Computed values

Calculations on stishovite (SiO2) (space group P42/mnm) with PBE yield a unit-cell volume (6 atoms) of 48.33 Å³ and a volume per atom of 8.056 Å³.
Calculations on HfZrN (space group Cmmm) with r2SCAN-L yield a unit cell volume of 189.1 Å³ and a number of atoms in the cell of 12.